Calculated properties

DFT (r2SCAN) run on NaMn2InS4 (P-3m1) finished: E(trial's own order) − E(lowest order found, collinear or not) = 14.0 meV per magnetic atom, noncollinear stabilization energy with the crystal structure held fixed = 13.2 meV per magnetic atom, relative spin angle θ for the closest neighbors that are not collinear = 120 °, stabilisation energy of non-collinear magnetic order with respect to the lowest-energy collinear order = 11.9 meV per magnetic atom, energy gain of noncoplanar order over the lowest coplanar or collinear state = 0.0 meV per magnetic atom, ΔE = E(FM) − E(lowest order, noncollinear included) = 143 meV per magnetic atom
r2SCAN+U run on Li3MnScO3F2 (P3m1) finished: E(trial's own order) − E(lowest order found, collinear or not) = 19.2 meV per magnetic atom, noncollinear stabilization energy with the crystal structure held fixed = 27.9 meV per magnetic atom, relative spin angle θ for the closest neighbors that are not collinear = 120 °, stabilisation energy of non-collinear magnetic order with respect to the lowest-energy collinear order = 19.2 meV per magnetic atom, energy gain of noncoplanar order over the lowest coplanar or collinear state = 0.0 meV per magnetic atom, ΔE = E(FM) − E(lowest order, noncollinear included) = 227 meV per magnetic atom